DFT results

RbSr2Nb3O10 (P4/mmm) by derived from DFT (r²SCAN) → band gap of the r2SCAN starting point for G0W0 2.06 eV